Simulation summary

crystal & functional & result \\
\hline
HfS$_{2}$(0001) with an Ir(111) overlayer & r2SCAN+rVV10 & shortest film–substrate distance 2.33 Å; interface dipole 0.32 eV \\
P-6m2 NbN(10-10) on P-3m1 CaMg2As2(0001), fit 4 & r2SCAN+rVV10 & shortest film–substrate distance 1.94 Å; interface dipole 1.57 eV \\
LiF(100) with a LaRh(010) overlayer & r2SCAN+rVV10 & shortest film–substrate distance 2.80 Å; interface dipole 1.17 eV \\
cubic CdSe(110) with an Ag(110) overlayer, lattice match 3 & r2SCAN+rVV10 & shortest film–substrate distance 2.53 Å; interface dipole -0.705 eV \\
CaTiO$_{3}$(100) with an YH$_{2}$(110) overlayer & r2SCAN+rVV10 & shortest film–substrate distance 2.14 Å; interface dipole -2.02 eV \\
Pm-3n Nb3Sn(110) on R-3c LaAlO3(11-20) & r2SCAN+rVV10 & shortest film–substrate distance 2.02 Å; interface dipole 0.39 eV \\
B(10-11) with a RuAl(111) overlayer & r2SCAN+rVV10 & shortest film–substrate distance 1.89 Å; interface dipole 0.06 eV \\
TbPO$_{4}$(110) with a PrB$_{6}$(111) overlayer & r2SCAN+rVV10 & shortest film–substrate distance 1.73 Å; interface dipole 0.35 eV \\
R3c LiNbO3(11-20) on I4/mmm Ba2HfS4(101) & r2SCAN+rVV10 & shortest film–substrate distance 1.99 Å \\
NiO(100) with a Cr(100) overlayer & r2SCAN+rVV10 & shortest film–substrate distance 1.96 Å; interface dipole 0.80 eV \\
LaScO$_{3}$(100) with a ZrIr$_{3}$(110) overlayer & r2SCAN+rVV10 & shortest film–substrate distance 2.03 Å; interface dipole 0.471 eV \\
CuCl(100) with a Pb(100) overlayer & r2SCAN+rVV10 & shortest film–substrate distance 2.71 Å; interface dipole -1.08 eV \\
Fm-3m ZrN(100) on R3m MoS2(0001) & r2SCAN+rVV10 & shortest film–substrate distance 2.80 Å; interface dipole -2.52 eV \\
Ge(100) with a LaZn$_{5}$(10-10) overlayer, lattice match 2 & r2SCAN+rVV10 & shortest film–substrate distance 2.40 Å; interface dipole -0.643 eV \\
SiC$_{2}$N$_{4}$(111) with a HfRu(111) overlayer & r2SCAN+rVV10 & shortest film–substrate distance 2.11 Å \\
rhombohedral GeTe(11-20) with a PdGa(110) overlayer & r2SCAN+rVV10 & shortest film–substrate distance 2.45 Å; interface dipole -0.27 eV \\
C2/m Ni3Sn4(100) on P63mc AlN(10-10) & r2SCAN+rVV10 & shortest film–substrate distance 1.89 Å \\
KAuO$_{2}$(001) with a HfN(100) overlayer & r2SCAN+rVV10 & shortest film–substrate distance 3.12 Å; interface dipole 0.77 eV \\
Ba$_{3}$SiO$_{5}$(001) with an Yb(100) overlayer & r2SCAN+rVV10 & shortest film–substrate distance 2.17 Å; interface dipole 3.03 eV \\
TiPtGe(110) with a Mo$_{3}$Ge(110) overlayer & r2SCAN+rVV10 & shortest film–substrate distance 2.55 Å; interface dipole -0.30 eV \\
ZrCoBi(110) with a Cu$_{6}$Sn$_{5}$(001) overlayer & r2SCAN+rVV10 & shortest film–substrate distance 2.57 Å; interface dipole 0.74 eV \\
LaNbO$_{4}$(110) with a SiO$_{2}$(110) (I-42d) overlayer & r2SCAN+rVV10 & shortest film–substrate distance 1.64 Å \\
LiI(110) with a Hf$_{3}$Ge$_{2}$(110) overlayer & r2SCAN+rVV10 & shortest film–substrate distance 2.56 Å; interface dipole 1.12 eV \\
Na$_{2}$PtO$_{2}$(011) with a Ta$_{2}$N(10-10) overlayer & r2SCAN+rVV10 & shortest film–substrate distance 2.05 Å; interface dipole 3.51 eV \\